Calculated properties

andradite garnet Ca3Fe2Si3O12 was studied in r2SCAN+rVV10, where its unit cell volume (Z = 8) equals 1741 Å³.
the zirconium titanium antimonide Zr6TiSb2 (P-62m) was studied in r2SCAN, where its unit cell volume equals 201.5 Å³ and its number of formula units Z equals 1.
GeSb12O20 (I23) was studied in HSE06, where its unit-cell volume equals 991.3 Å³ and its number of atoms in the cell equals 66.
Within r2SCAN+rVV10, Ni3RhSe8 (P-3m1) is found to have a unit cell volume (12 atoms) of 221.8 Å³.
Within MACE-MPA-0 (machine-learned potential), the Cu-Ag compound Cu2Ag3 (C2/m) is found to have a volume of the conventional unit cell of 157.4 Å³ and a number of formula units Z of 2.
the scandium silicide ScSi2 (Cmcm) was studied in r2SCAN, where its unit cell volume (Z = 4) equals 202.7 Å³ and its volume per atom equals 16.89 Å³.
Within PBEsol, LiAlO2 (P41212) is found to have a unit cell volume of 167.3 Å³ and a number of atoms in the cell of 16.
Within PBEsol, ordered AlP0.5Sb0.5 (P4/mmm) is found to have a unit-cell volume (4 atoms) of 78.80 Å³.
Within LAK, the lanthanum palladium copper germanide La2PdCuGe2 (P-6m2) is found to have a cell volume of 142.5 Å³ and a number of formula units Z of 1.
KAgTl2O2 (Cm) was studied in r2SCAN+D3(BJ)-ATM, where its unit cell volume equals 256.1 Å³, its number of atoms in the cell equals 12 and its volume per atom equals 21.34 Å³.
Within r2SCAN, Ge7C (Pmm2) is found to have a unit cell volume of 158.1 Å³ and a number of formula units Z of 1.
Pb3SnS2Se2 (Cmmm) was studied in LDA, where its unit cell volume equals 410.8 Å³, its number of formula units Z equals 2 and its volume per atom equals 25.68 Å³.
face-centered cubic W was studied in SCAN, where its volume of the unit cell equals 62.92 Å³ and its number of atoms in the cell equals 4.
2H-AlN was studied in r2SCAN, where its unit cell volume (4 atoms) equals 41.60 Å³.
Within HSE06, the rubidium iridium telluride RbIrTe2 (P-3m1) is found to have a cell volume of 117.6 Å³ and a number of atoms in the cell of 4.
Within PBE, La3AgSiS7 (P63) is found to have a conventional cell volume (24 atoms) of 556.0 Å³.
Hf2W2SSe7 (P3m1) was studied in rev-vdW-DF2, where its volume of the unit cell equals 265.0 Å³ and its number of formula units Z equals 1.
the bismuth scandium oxide BiScO3 (Pca21) was studied in r2SCAN, where its conventional cell volume (40 atoms) equals 545.2 Å³ and its volume per atom equals 13.63 Å³.
Within PBEsol, the lanthanum cobalt oxide La6CoO12 (R-3) is found to have a volume of the unit cell (hexagonal axes, 57 atoms) of 867.9 Å³.
Within r2SCAN, LiTaN2 (C2/c) is found to have a cell volume of 327.0 Å³ and a number of atoms in the cell of 32.
TiAl (C2/m) was studied in PBE, where its unit-cell volume equals 130.7 Å³ and its number of atoms in the cell equals 8.
the neodymium rhodium carbide NdRh3C (Pm-3m) was studied in PBEsol, where its conventional cell volume equals 71.15 Å³ and its number of formula units Z equals 1.
rhombohedral Sb2Te3 was studied in vdW-DF-cx, where its unit cell volume (hexagonal axes, 15 atoms) equals 478.1 Å³.
V6AlSiC4 (P-6m2) was studied in PBEsol, where its unit cell volume equals 125.6 Å³ and its number of atoms in the cell equals 12.